Computed values

When Cu$_6$GeTaS$_8$ (space group P6$_3$mc) is calculated with DFT-r2SCAN, the first-neighbor distance r(Cu–S) is 2.26 Å, the first-neighbor distance r(Ge–S) is 2.26 Å and the first-neighbor distance r(Ta–S) is 2.30 Å.
We ran DFT-r2SCAN on Ag$_2$Au$_4$Zn (space group Cmmm) and found that its first-neighbor distance r(Au–Zn) is 2.72 Å, its minimum Ag–Ag interatomic distance is 2.80 Å and its minimum Au–Au interatomic distance is 2.87 Å.
We ran DFT-r2SCAN on Y$_2$Mg$_3$Ni$_2$ (space group Cmmm) and found that its minimum Ni–Ni interatomic distance is 2.45 Å, its first-neighbor distance r(Y–Ni) is 2.78 Å, its first-neighbor distance r(Mg–Ni) is 2.86 Å and its minimum Mg–Mg interatomic distance is 3.16 Å.
When K2LaPmTe4 (space group P2/m) is calculated with r2SCAN+rVV10, the first-neighbor distance r(Pm–Te) is 3.17 Å, the first-neighbor distance r(La–Te) is 3.22 Å and the first-neighbor distance r(K–Te) is 3.48 Å.
When NiCu$_5$Zn (space group Cm) is calculated with DFT-r2SCAN, the minimum Cu–Cu interatomic distance is 2.48 Å, the first-neighbor distance r(Ni–Cu) is 2.50 Å and the first-neighbor distance r(Ni–Zn) is 2.50 Å.
We ran r2SCAN+rVV10 on beryllium perrhenate (space group P$\bar{3}$m1) and found that its first-neighbor distance r(Re–O) is 1.72 Å and its first-neighbor distance r(Be–O) is 1.81 Å.
When Ag$_8$Se$_6$S (space group Pm$\bar{3}$) is calculated with r2SCAN+rVV10, the minimum Se–Se interatomic distance is 2.42 Å, the first-neighbor distance r(Ag–Se) is 2.66 Å and the first-neighbor distance r(Ag–S) is 2.67 Å.
We ran DFT-r2SCAN on PtSi (space group R-3m) and found that its first-neighbor distance r(Pt–Si) is 2.38 Å.